Simulation summary

According to r²SCAN, TiCuSrSe3 (space group #63) has an effective density of states in the valence band at room temperature of 3.3e+20 cm^-3, an E(VB) − E(VB−1) in the spin channel of the valence-band maximum of 0.00 eV and an energy spacing ΔE between the α- and β-spin valence-band tops of 0.27 eV.
According to r²SCAN, CsAgGa2Br8 (space group P-3) has a r2SCAN band gap without spin-orbit coupling of 2.95 eV.
According to r2SCAN+rVV10 shifted to the HSE06 gap, NaRbCsAs (space group #186) has a calculated offset of the absorption onset above the band gap of 0.27 eV, a lowest photon energy with direct absorption coefficient α_dir ≥ 10 μm⁻¹ of 1.93 eV, a direct contribution to the absorption coefficient at 589 nm of 30 per μm and an ideal PCE at 0.5 μm absorber thickness (direct transitions only) of 21.6 %.
According to r²SCAN, Co9TbSi4 (space group #140) has a theoretical density of 7.89 g/cm³.
At the r2SCAN+rVV10 level, SnSrAs (space group #129) shows a DOS at the Fermi level (SOC included) of 0.29 per eV per atom.
At the TM level, Co4Sn (space group R-3m) shows a mean density of states in a window of roughly ±0.2 eV centred on E_F of 1.298 states/eV per atom, a spin polarisation in the vicinity of the Fermi level of -71.77 % and a maximum spin magnetic moment on a single atom of 1.901 Bohr magnetons.
According to r2SCAN+rVV10, the AgCuS(010)/CuInSe2(110) interface has an interfacial work of separation of 0.485 J m-2, a shortest nearest-neighbor distance across the interface of 2.35 Å and an interface dipole of 0.399 eV.
According to r2SCAN+rVV10, AlGeI (space group #63) has a V_zz(Al) of -5.81 ×10²¹ V/m², an asymmetry parameter of the electric field gradient at Al of 0.43, an absolute value of the nuclear quadrupole coupling constant of aluminum of 20.6 MHz, a highest ν_NQR(Al) of 5.97 MHz, a V_zz(Ge) of -7.33 ×10²¹ V/m² and an asymmetry parameter of the electric field gradient at Ge of 0.69.
According to r²SCAN, Sr6PtAg2N (space group P21/c) has an atomic volume of 32 Å^3/atom.
According to r²SCAN, In2Cu2PtIrTi2 (space group #115) has an occupation n_3d per Cu atom of 9.7, an occupied Cu 3d band center relative to the Fermi level of -3.20 eV, an occupation n_5s per In atom of 1.2, an occupied In 5s band center relative to the Fermi level of -6.89 eV, an occupation n_5p per In atom of 2.7 and an occupied In 5p band center relative to the Fermi level of -3.61 eV.
At the r2SCAN+U level, VScAc2O6 (space group #14) shows an E_hull of 5 meV per atom, a theoretical density of 8.07 g/cm³ and a DFT+SOC formation energy of -3.578 eV per atom.
According to r2SCAN+rVV10, the Cu3TaTe4(110)/Bi2O2Se(103) interface has an interfacial work of separation of 0.601 J m-2, a shortest nearest-neighbor distance across the interface of 1.93 Å and an interface dipole of 0.523 eV.
At the r²SCAN level, LuLaO3 (space group #167) shows a splitting of the top two valence bands of 0.32 eV.
According to r²SCAN, MnZn2CuS4 (space group #121) has a C11 of 89.5 GPa, a C12 of 67.2 GPa, a C13 of 64.5 GPa, a C33 of 102 GPa, a C44 of 36.6 GPa and a C66 of 31.1 GPa.
According to HSE06, silicon-site aluminum in NiHf6Si2 (space group #189) (on 1 of 6 sublattice sites) has an energy of substitution of 1.0 eV.
At the r²SCAN level, LaCoTeO6 (space group P312) (remark: signs depend on the cell's orientation) shows a second-harmonic generation coefficient d22 of 4.04 pm/V.
According to r2SCAN+rVV10, BaPb2B2O6 (space group #147) has a V_zz(B) of 2.62 ×10²¹ V/m², an asymmetry parameter of the electric field gradient at B of 0.00, an absolute value of the nuclear quadrupole coupling constant of boron of 2.57 MHz, a highest ν_NQR(B) of 1.28 MHz, a V_zz(O) of 6.57 ×10²¹ V/m² and an asymmetry parameter of the electric field gradient at O of 0.98.
At the r²SCAN level, InNi3Ge2 (space group #191) shows a 400–700 nm absorption cross section per volume of a sphere in water in the small-particle limit of 22 μm²/μm³ and a 700–1350 nm absorption cross section per volume of a sphere in water in the small-particle limit of 4.5 μm²/μm³.
According to r2SCAN+U+rVV10, V6MgO5F19 (space group #1) has an E_hull of 48 meV per atom and a theoretical density of 3.44 g/cm³.
According to r²SCAN, DyNdS3 (space group #62) (remark: 4f levels left out) has an E_hull of 0.0 meV per atom and a theoretical density of 5.90 g/cm³.
At the r²SCAN level, ZrMn2Tl2Se4 (space group #12) shows a net magnetic moment μ of 0.0 μB per atom.
At the r2SCAN+rVV10 level, the BaO(100)/Na3AgO2(001) interface shows an interfacial work of separation of 0.805 J m-2, a shortest nearest-neighbor distance across the interface of 2.22 Å and an interface dipole of 0.818 eV.
At the PBEsol level, LiZrBi (space group P4/nmm) (on the lattice of ScZrBi) shows a lowest optical phonon frequency at Γ (imaginary shown as negative) of -71.79 1/cm.
At the r²SCAN level, ZnPbAsSb (space group Cc) shows a lowest optical phonon frequency at Γ (imaginary shown as negative) of 42.67 1/cm.
According to HSE06+D3, GaAl(PO4)2 (space group C2) has a calculated smallest valence-to-conduction band separation at the same k-point of 7.06 eV, a calculated E_g (with SOC) of 7.06 eV, a theoretical density of 2.90 g/cm³ and an energy relative to the most stable decomposition products of 14 meV per atom.
According to PBEsol, L21 MnRh2Ge has a spin magnetic moment of Mn of 3.42 Bohr magnetons.
At the r2SCAN+U level, MoHfO4 (space group #12) (T = 300 K) shows a phonon frequency at 50% of cumulative κ_lat (grain size 100 nm) of 118 1/cm and a phonon frequency at 90% of cumulative κ_lat (grain size 100 nm) of 286 1/cm.
At the PBEsol level, Ti2Ge3N (space group #194) shows a formation enthalpy of -0.8 eV per atom.
At the r²SCAN level, Sn2Pt2Sc (space group #11) shows a calculated E_g (with SOC) of 0.00 eV.
According to r2SCAN+rVV10, Bi4Au4Ca (space group #87) has a C16 of 8.5 GPa.
According to r2SCAN+rVV10, GaGeS (space group R-3m) has an average Ga vibrational frequency ω_av of 167 1/cm, an average Ge vibrational frequency ω_av of 209 1/cm and an average S vibrational frequency ω_av of 239 1/cm.
At the r²SCAN level, BaSi2O2N2 (space group #36) (remark: signs depend on the cell's orientation) shows an electronic EO coefficient r42^el of -0.18 pm/V, an electronic EO coefficient r51^el of -0.47 pm/V, an electronic EO coefficient r13^el of -0.49 pm/V, an electronic EO coefficient r33^el of 0.18 pm/V and an electronic EO coefficient r23^el of -0.19 pm/V.